First-principles data

rhombohedral Nb₂O₃ (R3̄) | r²SCAN | electron eff. mass (ab plane) 4.3 m0 | electron m* (∥ c) 9.2 m0